At the r²SCAN+U+rVV10 level, monoclinic MnAgBrCl6 (space group C2, #5) shows a mean Bader charge (Ag) of 0.85 e, a mean Bader charge (Mn) of 1.59 e, a mean Bader charge (Br) of 0.22 e and a mean Bader charge (Cl) of -0.44 e. According to DFT-r2SCAN, Sc2HfIr5B2 (space group P4/mbm) has a mean Bader charge (Sc) of 1.72 e, a mean Bader charge (Hf) of 1.76 e, a mean Bader charge (Ir) of -1.06 e and a mean Bader charge (B) of 0.06 e. According to DFT-r2SCAN, orthorhombic RhRuCr2 (space group Pmmn, #59) has a mean Bader charge (Cr) of 0.78 e, a mean Bader charge (Ru) of -0.69 e and a mean Bader charge (Rh) of -0.86 e. According to DFT-r2SCAN, monoclinic SnPd2Ca2 (space group C2/c, #15) has a mean Bader charge (Ca) of 1.38 e, a mean Bader charge (Pd) of -1.14 e and a mean Bader charge (Sn) of -0.48 e. According to DFT-r2SCAN, monoclinic Rb2CsAsF6 (space group P21/c, #14) has a mean Bader charge (Cs) of 0.92 e, a mean Bader charge (Rb) of 0.91 e, a mean Bader charge (As) of 2.02 e and a mean Bader charge (F) of -0.79 e. At the DFT-r2SCAN level, CoNi3Rh2 (space group C2/m) shows a mean Bader charge (Co) of 0.31 e, a mean Bader charge (Ni) of 0.09 e and a mean Bader charge (Rh) of -0.29 e. According to DFT-r2SCAN, triclinic AlAg2BaF8 (space group P-1, #2) has a mean Bader charge (Ag) of 1.05 e, a mean Bader charge (Ba) of 1.76 e, a mean Bader charge (Al) of 2.63 e and a mean Bader charge (F) of -0.81 e. At the DFT-r2SCAN level, hexagonal MnTiP (space group P-62m, #189) shows a mean Bader charge (Ti) of 1.38 e, a mean Bader charge (Mn) of 0.24 e and a mean Bader charge (P) of -1.62 e.